Computed values

According to r2SCAN, tetragonal CaZr(AsO4)2 (space group I-4m2) (at 600 K) has a cutoff frequency for 50% of the phonon heat transport in 100 nm grains of 94 cm^-1 and a cutoff frequency for 90% of the phonon heat transport in 100 nm grains of 240 cm^-1.
At the r2SCAN level, orthorhombic La2(CN2)NCl (space group Cmmm) (at 600 K) shows a cutoff frequency for 50% of the phonon heat transport in 100 nm grains of 73 cm^-1 and a cutoff frequency for 90% of the phonon heat transport in 100 nm grains of 297 cm^-1.
At the r²SCAN+rVV10 level, monoclinic BaAgN (space group C2/m) (at 300 K) shows a cutoff frequency for 50% of the phonon heat transport in 100 nm grains of 45 cm^-1 and a cutoff frequency for 90% of the phonon heat transport in 100 nm grains of 121 cm^-1.
At the r2SCAN level, delta-Y2Si2O7 (space group Pnma) (at 300 K) shows a cutoff frequency for 50% of the phonon heat transport in 100 nm grains of 80 cm^-1 and a cutoff frequency for 90% of the phonon heat transport in 100 nm grains of 192 cm^-1.
At the r²SCAN+U level, monoclinic Sr2FeNbO6 (space group P2_1/c) (at 300 K) shows a cutoff frequency for 50% of the phonon heat transport in 100 nm grains of 142 cm^-1 and a cutoff frequency for 90% of the phonon heat transport in 100 nm grains of 336 cm^-1.
At the r2SCAN level, BaSr2MgSi2O8 (space group P-3m1) (at 600 K) shows a cutoff frequency for 50% of the phonon heat transport in 100 nm grains of 141 cm^-1 and a cutoff frequency for 90% of the phonon heat transport in 100 nm grains of 420 cm^-1.
At the r2SCAN level, tetragonal Li6MoN4 (space group P4_2/nmc) (at 300 K) shows a cutoff frequency for 50% of the phonon heat transport in 100 nm grains of 118 cm^-1 and a cutoff frequency for 90% of the phonon heat transport in 100 nm grains of 355 cm^-1.
At the r²SCAN+rVV10 level, tetragonal Cs2SeBr4Cl2 (space group I4/mmm) (at 300 K) shows a cutoff frequency for 50% of the phonon heat transport in 100 nm grains of 36 cm^-1 and a cutoff frequency for 90% of the phonon heat transport in 100 nm grains of 251 cm^-1.
According to r2SCAN, monoclinic La2B8O15 (space group P2/c) (at 600 K) has a cutoff frequency for 50% of the phonon heat transport in 100 nm grains of 171 cm^-1 and a cutoff frequency for 90% of the phonon heat transport in 100 nm grains of 671 cm^-1.
At the r²SCAN+U level, Fe2TiO5 (space group C2/c) (at 600 K) shows a cutoff frequency for 50% of the phonon heat transport in 100 nm grains of 90 cm^-1 and a cutoff frequency for 90% of the phonon heat transport in 100 nm grains of 316 cm^-1.
At the r2SCAN level, orthorhombic ScVO4 (space group Cmcm) (at 300 K) shows a cutoff frequency for 50% of the phonon heat transport in 100 nm grains of 107 cm^-1 and a cutoff frequency for 90% of the phonon heat transport in 100 nm grains of 304 cm^-1.
According to r2SCAN, wurtsalt ZnZrN2 (space group P3m1) (at 300 K) has a cutoff frequency for 50% of the phonon heat transport in 100 nm grains of 134 cm^-1 and a cutoff frequency for 90% of the phonon heat transport in 100 nm grains of 287 cm^-1.
According to r2SCAN, cubic SnS2 (space group Fd-3m) (at 300 K) has a cutoff frequency for 50% of the phonon heat transport in 100 nm grains of 52 cm^-1 and a cutoff frequency for 90% of the phonon heat transport in 100 nm grains of 176 cm^-1.
At the r2SCAN level, orthorhombic CoAsS (space group Pmn2_1) (at 600 K) shows a cutoff frequency for 50% of the phonon heat transport in 100 nm grains of 128 cm^-1 and a cutoff frequency for 90% of the phonon heat transport in 100 nm grains of 249 cm^-1.
According to r2SCAN, RhAs2 (space group P21/c) (at 300 K) has a cutoff frequency for 50% of the phonon heat transport in 100 nm grains of 111 cm^-1 and a cutoff frequency for 90% of the phonon heat transport in 100 nm grains of 198 cm^-1.
According to r2SCAN, tetragonal GdVO4 (space group I4_1/a) (at 300 K) has a cutoff frequency for 50% of the phonon heat transport in 100 nm grains of 84 cm^-1 and a cutoff frequency for 90% of the phonon heat transport in 100 nm grains of 294 cm^-1.
According to r2SCAN, orthorhombic Na2ZnSi2O6 (space group Fdd2) (at 300 K) has a cutoff frequency for 50% of the phonon heat transport in 100 nm grains of 68 cm^-1 and a cutoff frequency for 90% of the phonon heat transport in 100 nm grains of 350 cm^-1.
According to r²SCAN+rVV10, CdBeTe2 (space group Pmc21) (at 300 K) has a cutoff frequency for 50% of the phonon heat transport in 100 nm grains of 48 cm^-1 and a cutoff frequency for 90% of the phonon heat transport in 100 nm grains of 114 cm^-1.
At the r²SCAN+U level, trigonal MgZnNiF6 (space group P-31c) (at 300 K) shows a cutoff frequency for 50% of the phonon heat transport in 100 nm grains of 86 cm^-1 and a cutoff frequency for 90% of the phonon heat transport in 100 nm grains of 222 cm^-1.
According to r2SCAN, Mg2BN2Cl (space group Pbca) (at 600 K) has a cutoff frequency for 50% of the phonon heat transport in 100 nm grains of 64 cm^-1 and a cutoff frequency for 90% of the phonon heat transport in 100 nm grains of 359 cm^-1.
According to r2SCAN, Ti3GeO8 (space group C222) (at 300 K) has a cutoff frequency for 50% of the phonon heat transport in 100 nm grains of 118 cm^-1 and a cutoff frequency for 90% of the phonon heat transport in 100 nm grains of 281 cm^-1.
According to r2SCAN, hexagonal La3CuSiS7 (space group P6_3) (at 600 K) has a cutoff frequency for 50% of the phonon heat transport in 100 nm grains of 44 cm^-1 and a cutoff frequency for 90% of the phonon heat transport in 100 nm grains of 114 cm^-1.
At the r²SCAN+rVV10 level, monoclinic MgWO4 (space group C2/c) (at 600 K) shows a cutoff frequency for 50% of the phonon heat transport in 100 nm grains of 71 cm^-1 and a cutoff frequency for 90% of the phonon heat transport in 100 nm grains of 448 cm^-1.
At the r²SCAN+rVV10 level, rhombohedral RbLaS2 (space group R-3m) (at 300 K) shows a cutoff frequency for 50% of the phonon heat transport in 100 nm grains of 60 cm^-1 and a cutoff frequency for 90% of the phonon heat transport in 100 nm grains of 116 cm^-1.